Calculations on I4/mmm In(101) on P-6m2 ZrTe(10-11), fit 3 with r2SCAN+rVV10 yield a closest atomic contact across the interface of 2.99 angstrom and a contact potential Vc of 0.715 eV. With r2SCAN+rVV10, we obtain for Pn-3m Cu2O(110) on Fm-3m PbSe(110) a closest atomic contact across the interface of 2.24 angstrom. With r2SCAN+rVV10, we obtain for a cubic ZrRu(100)/orthorhombic La₃TaO₇(110) stack a closest atomic contact across the interface of 2.00 angstrom and an interfacial dipole of 2.77 eV. With r2SCAN+rVV10, we obtain for an orthorhombic BaAg₂(112)/SiC(110) (F-43m) stack a closest atomic contact across the interface of 2.38 angstrom and an interfacial dipole of -2.18 eV. Calculations on a fcc Au(100)/tetragonal BaS₃(100) stack with r2SCAN+rVV10 yield a closest atomic contact across the interface of 2.42 angstrom and an interfacial dipole of 0.898 eV. Calculations on an α-Pt₂Si(112)/orthorhombic Al₂TiO₅(010) stack, fit 3 with r2SCAN+rVV10 yield a closest atomic contact across the interface of 1.76 angstrom and an interfacial dipole of 0.509 eV. Calculations on a monoclinic Ta₂Se₃(10-1)/spinel Mg₂GeO₄(110) stack with r2SCAN+rVV10 yield a closest atomic contact across the interface of 2.16 angstrom and an interfacial dipole of 0.80 eV. With r2SCAN+rVV10, we obtain for a hexagonal AuSn(10-11)/hexagonal BeO(10-10) stack a closest atomic contact across the interface of 2.46 angstrom and an interfacial dipole of 0.485 eV. With r2SCAN+rVV10, we obtain for I-42d AgGaS2(110) on P41212 SiO2(101) a closest atomic contact across the interface of 1.81 angstrom and an interfacial dipole of -1.95 eV. Calculations on a L10 MnPt(110)/monoclinic Bi₂In₄S₉(001) stack with r2SCAN+rVV10 yield a closest atomic contact across the interface of 2.42 angstrom and an interfacial dipole of 0.07 eV. With r2SCAN+rVV10, we obtain for a tetragonal Pb₂ZrTiO₆(110) [perovskite (100)]/cubic C(100) stack a closest atomic contact across the interface of 1.43 angstrom. With r2SCAN+rVV10, we obtain for I4/mcm TiSb2(101) on P-4m2 AlGaAs2(112) [zincblende (110)] a closest atomic contact across the interface of 2.60 angstrom and an interfacial dipole of -0.38 eV. Calculations on a L10 NbIr(101)/tetragonal NbP(001) stack, fit 2 with r2SCAN+rVV10 yield a closest atomic contact across the interface of 2.63 angstrom. With r2SCAN+rVV10, we obtain for a tetragonal MnPd(001)/cubic Ar(100) stack a closest atomic contact across the interface of 3.37 angstrom and an interfacial dipole of 0.49 eV. With r2SCAN+rVV10, we obtain for P-3m1 PdTe2(0001) on I-43d Bi4Ge3O12(110) a closest atomic contact across the interface of 2.21 angstrom and an interfacial dipole of 0.41 eV. Calculations on P4/mmm PdHg(101) on Pa-3 PtP2(100) with r2SCAN+rVV10 yield a closest atomic contact across the interface of 2.28 angstrom and an interfacial dipole of -0.55 eV. Calculations on a hexagonal MoN(10-10)/tetragonal Ba₂SnO₄(001) stack with r2SCAN+rVV10 yield a closest atomic contact across the interface of 2.33 angstrom. With r2SCAN+rVV10, we obtain for Pnma Co2Si(001) on Pnna BiTaO4(010) a closest atomic contact across the interface of 1.70 angstrom and an interfacial dipole of 1.37 eV. With r2SCAN+rVV10, we obtain for a bcc K(110)/trigonal Ge₂As₂Te₅(0001) stack a closest atomic contact across the interface of 3.36 angstrom and an interfacial dipole of -1.70 eV. Calculations on a tetragonal MnAl(201)/rocksaline MgMoN₂(0001) stack, fit 3 with r2SCAN+rVV10 yield a closest atomic contact across the interface of 2.11 angstrom and an interfacial dipole of 1.06 eV. Calculations on a cubic LaB₆(111)/InSe(0001) (P-6m2) stack with r2SCAN+rVV10 yield a closest atomic contact across the interface of 3.05 angstrom and an interfacial dipole of -0.45 eV. With r2SCAN+rVV10, we obtain for a cubic C(111)/rock-salt MgO(100) stack a closest atomic contact across the interface of 1.48 angstrom. Calculations on Fm-3m Cu(100) on Pa-3 MgTe2(100) with r2SCAN+rVV10 yield a closest atomic contact across the interface of 2.52 angstrom and an interfacial dipole of 0.00777 eV. With r2SCAN+rVV10, we obtain for a fcc Pt(111)/rhombohedral Bi₂Se₃(0001) stack a closest atomic contact across the interface of 2.41 angstrom and an interfacial dipole of 0.837 eV. With r2SCAN+rVV10, we obtain for a hexagonal Cd(0001)/ferroelectric orthorhombic ZrO₂(210) stack a closest atomic contact across the interface of 2.32 angstrom and an interfacial dipole of 0.20 eV. With r2SCAN+rVV10, we obtain for a cubic VN(100)/orthorhombic CoAsS(010) stack a closest atomic contact across the interface of 2.51 angstrom and an interfacial dipole of -1.33 eV. Calculations on P-6m2 WN(10-12) on P63/mmc CuAlO2(10-10) with r2SCAN+rVV10 yield a closest atomic contact across the interface of 1.98 angstrom and an interfacial dipole of 0.73 eV. With r2SCAN+rVV10, we obtain for a β′-NbRu(101)/tetragonal AgInSe₂(110) stack a closest atomic contact across the interface of 2.59 angstrom and an interfacial dipole of -0.32 eV. Calculations on an orthorhombic MoO₃(100)/orthorhombic Bi₂SiO₅(100) stack with r2SCAN+rVV10 yield a closest atomic contact across the interface of 2.73 angstrom. Calculations on a cubic NbN(100)/cubic Si(100) stack with r2SCAN+rVV10 yield a closest atomic contact across the interface of 1.80 angstrom and an interfacial dipole of -1.87 eV. With r2SCAN+rVV10, we obtain for an orthorhombic TiSi(001)/TiO₂(110) (P4₂/mnm) stack a closest atomic contact across the interface of 1.87 angstrom and an interfacial dipole of -1.12 eV. Calculations on an α-W(100)/MoSi2-type OsAl₂(001) stack with r2SCAN+rVV10 yield a closest atomic contact across the interface of 2.75 angstrom and an interfacial dipole of 0.566 eV.